Calculated properties

r2SCAN meta-GGA predicts that intermetallic MgFePt6 (P4/mmm) has a cell volume per atom of 14.9 A^3/atom. r2SCAN+rVV10 gives C14H24Sn2 (C2/m) (remark: doubtful) an effective mass of electrons of 2.21 m₀. r2SCAN meta-GGA gives TiCu6Al6 (Immm) an elastic shear modulus of 84.8 GPa, a modulus of elasticity in tension of 210 GPa, a Poisson coefficient of 0.24, a ρ_calc of 5.58 g/cc, an inverse volume compressibility of 135 GPa and a universal anisotropy of 0.11. DFT (PBEsol) gives AgCuCdPbSe4 (I-4) a cell volume per atom of 26.3 A^3/atom. r2SCAN meta-GGA predicts that intermetallic SrCu2Au10 (Fmmm) has an average Bader volume of Sr of 17.5 Å3, an average Bader volume of Cu of 11.6 Å3 and an average Bader volume of Au of 19.7 Å3. PET-OMAD-S (machine-learned potential) gives B2NP (P-4m2) (4 GPa) (remark: without LO-TO splitting) a maximum zone-center phonon frequency (no LO-TO splitting) of 917 cm-1. r2SCAN + spin-orbit coupling gives holes in the valence band of silver cadmium oxide (Ag2CdO4) (I4_1/amd) (remark: The undoped crystal's own electrons and holes change the coefficient by 10 μV/K or more up to 10¹⁸ per cm³ at 600 K and up to 10²⁰ at 900 K, and the second set's often at heavier doping and lower temperature too. Those values, of which some even have their sign reversed, hang on the gap, and on giving electrons and holes the same relaxation time. r2SCAN usually makes a gap too narrow. HSE06 gives these bands a gap of 1.99 eV) a thermopower at 300 K for a doping level of 1e+18 cm⁻³ of 753 uV/K, a thermopower at 300 K for a doping level of 1e+19 cm⁻³ of 555 uV/K, a thermopower at 300 K for a doping level of 1e+20 cm⁻³ of 358 uV/K and a thermopower at 300 K for a doping level of 1e+21 cm⁻³ of 172 uV/K. HSE06 hybrid DFT gives K2BiHgO4 (C2) a calculated direct band gap of 1.92 eV.